DFT results

Calculations on Zr2GeTe (01-15) (R3m) with DFT (r2SCAN) yield a surface energy of 0.96 J/m2. With r²SCAN shifted to the HSE06 gap, we obtain for KAcO2 (R-3m) a refractive index at long wavelengths of 1.82, an electronic permittivity of 3.31, a refractive index at 589 nm of 1.85, a birefringence at long wavelengths of 0.075, a birefringence at 589 nm of 0.082 and a Abbe number of 37. With DFT (r2SCAN), we obtain for Mg5BaAs4 (P-3m1) a mean Bader charge (Ba) of 1.33 e, a mean Bader charge (Mg) of 1.60 e and a mean Bader charge (As) of -2.34 e. With r²SCAN with spin-orbit coupling, we obtain for α-antimony(III) telluride an inversion energy by r2SCAN (negative if inverted) of -0.33 eV. Calculations on a substitutional Li impurity at the Zn site in InZn2AgTe4 (I-42m) (in the growth limit that most favours this defect) with r²SCAN+rVV10 with HSE06 band edges yield a formation energy with Fermi level at valence band top (charge 0) of 0.66 eV and a formation energy with Fermi level at valence band top (charge -1) of 0.71 eV. With DFT (r2SCAN), we obtain for Ca3Mg7Al2 (R-3m) a plasma frequency of 3.69 eV, a rms Fermi velocity of 5.14 ×10⁵ m/s, a resistivity times mean free path of 20.0 ×10⁻¹⁶ Ω m², a lowest plasma frequency of 3.28 eV, a highest plasma frequency of 3.87 eV and a resistivity times mean free path along best axis of 18.7 ×10⁻¹⁶ Ω m². With r²SCAN + spin-orbit coupling, we obtain for free holes in SnGaInO5 (P2/m) (remark: The holes are so heavy that they may hop rather than move in bands, which the calculation assumes) a highest power factor over relaxation time (300 K) of 7.8 ×10¹⁰ W/(m K² s), a highest power factor over relaxation time (600 K) of 13 ×10¹⁰ W/(m K² s) and a highest power factor over relaxation time (900 K) of 14 ×10¹⁰ W/(m K² s). Calculations on the BaCu2O2(100)/GeSb2Te4(0001) heterointerface with r²SCAN+rVV10 with HSE06 band edges yield a valence offset (film less substrate) of -0.57 eV. With DFT (r2SCAN), we obtain for Hf2YBa3O9 (P-3m1) a Curie temperature of 75 K, a mean field temperature of 100 K, a Curie Weiss temperature of 100 K and a magnon bandwidth of 702 meV. Calculations on Bi2Sn3 (Immm) with r²SCAN+rVV10 yield a computed band gap of 0.00 eV. Calculations on Ru2Si (Pnma) with DFT (r2SCAN) yield a root mean square Fermi speed of 0.31 ×10⁶ m/s, a coupling weighted logarithmic mean phonon energy of 19 meV, a coupling weighted root mean square phonon energy of 23 meV, a lambda times mean square phonon energy of 250 meV², a phonon energy below which half of lambda lies of 19 meV and a highest phonon energy of 48 meV. Calculations on Mg2Sr2As3 (C2/m) with HSE06 + spin-orbit coupling yield a undoped conductivity over relaxation time (best conducting, 600 K) of 0.00095 ×10¹⁸ per Ω m s, a undoped conductivity over relaxation time (best conducting, 900 K) of 0.039 ×10¹⁸ per Ω m s, a undoped conductivity over relaxation time (second, 600 K) of 0.00044 ×10¹⁸ per Ω m s, a undoped conductivity over relaxation time (second, 900 K) of 0.016 ×10¹⁸ per Ω m s, a undoped conductivity over relaxation time (third, 600 K) of 9.4e-05 ×10¹⁸ per Ω m s and a undoped conductivity over relaxation time (third, 900 K) of 0.0033 ×10¹⁸ per Ω m s. Calculations on KH3Se2O6 (P21/c) with r²SCAN+rVV10 yield a mean electron mass of 2.80 m_e. With r²SCAN+rVV10, we obtain for the (110) surface of Bi(TeO3)I (P21/c) (ending in O over O (out of TeO2), Te, TeO (out of TeO2) and O) a surface energy of 0.42 J/m2. Calculations on anti-CdCl2-type diyttrium carbide (spin-unpolarized) with r²SCAN+rVV10 yield a bulk modulus of 68 GPa. Calculations on a neutral Ir-on-Sn antisite in TiMnIrSn (F-43m) (32-atom cell, from the pure elements) with DFT (LDA) (remark: doubtful: it includes the strain energy of another functional's geometry) yield a defect formation energy of 1.69 eV. With r²SCAN+rVV10, we obtain for a substitutional Au impurity at the B site in cubic boron arsenide (F-43m) (site fraction 1/27) a substitution energy of 3.63 eV. With r²SCAN+rVV10, we obtain for zirconium tritelluride (ZrTe3) (Cmcm) (remark: elastically unstable) a density of 6.57 g/cm³. Experimentally, ZrTe3 (P21/m) has a density of 6.97 g/cm³. With r²SCAN + spin-orbit coupling, we obtain for holes in AgCuHgGeSe4 (I-4) (remark: The undoped crystal's own electrons and holes change the coefficient by 10 μV/K or more up to 10¹⁹ per cm³ at 300 K, up to 10²⁰ at 600 K and up to 10²⁰ at 900 K, and the second set's often at heavier doping and lower temperature too. Those values, of which some even have their sign reversed, hang on the gap, and on giving electrons and holes the same relaxation time. r2SCAN can close a real gap) a Seebeck coefficient at 600 K (doping 1e+18 per cm³) of -52 μV/K, a Seebeck coefficient at 600 K (doping 1e+19 per cm³) of 7 μV/K, a Seebeck coefficient at 600 K (doping 1e+20 per cm³) of 219 μV/K and a Seebeck coefficient at 600 K (doping 1e+21 per cm³) of 116 μV/K. With r²SCAN+rVV10 and r²SCAN, we obtain for chalcopyrite lithium indium telluride (I-42d) a strongest Raman line of 115 cm-1, a strongest Raman line percent of area of 47, a strongest Raman line efficiency of 3500 ×10⁻⁹ per cm per sr, a total Raman efficiency of 7500 ×10⁻⁹ per cm per sr and a mean electronic permittivity of 6.43. With r²SCAN+U+rVV10, we obtain for C4H16Cl2CuN4O8 (P-1) a mean Bader charge (N) of -1.12 e, a mean Bader charge (H) of 0.24 e, a mean Bader charge (Cu) of 1.09 e, a mean Bader charge (C) of 0.33 e, a mean Bader charge (O) of -1.05 e and a mean Bader charge (Cl) of 3.29 e. Calculations on La3S4 (I-43d) with DFT (r2SCAN) yield a phonon-limited resistivity at 300 K of 360.0 μΩ cm. As measured, La3S4 (I-43d) has a resistivity of 350 μΩ cm (cubic, 300 K). With DFT (r2SCAN), we obtain for BaIrIn (P21/c) a mean interband ε2 from 800 to 2500 nm of 26. With r²SCAN + spin-orbit coupling, we obtain for AuPd14Fe (Amm2) an orbital moments (spins along b, Au) of 0.035 μB and an orbital moments (spins along c, Au) of 0.038 μB. With r²SCAN+U, we obtain for trirutile iron tellurate (110) (3 O termination above Fe4Te2O6) a computed gap at face of 1.10 eV. Calculations on InCe3Na3S8 (R-3m) with r²SCAN+rVV10 yield a quadrupole coupling size (In) of 2.46 MHz and a highest NQR line (In) of 0.407 MHz. With r²SCAN+U, we obtain for VBa2F6 (P21/c) a site moments (V) of 2.22 μB. Calculations on Mg3Pt2In (Fd-3m) with DFT (r2SCAN) yield a unscreened plasma energy of free electrons of 3.37 eV, a lowest plasmon of 12.68 eV, a plasmonic quality −ε1/ε2 at 633 nm of 0.48, a sunlight absorbed by an opaque piece of 34 %, a daylight through a 10 nm film of 24 % and a mean interband ε2 from 800 to 2500 nm of 46. Calculations on Pt2NiMg3Y3 (P-62m) with DFT (r2SCAN) yield an interband ε2 (3 eV) of 8.4 and an interband ε2 (5 eV) of 4.9. With DFT (r2SCAN), we obtain for Mn8CrSc3 (P1) a states at the Fermi level of 0.69 per eV per atom. With hybrid DFT (HSE06), we obtain for InMnNaCl4 (P21/m) a computed band gap of 4.21 eV. Calculations on Hf2Bi (C2/m) with DFT (r2SCAN) yield a states at Fermi level with spin-orbit coupling of 0.38 per eV per atom.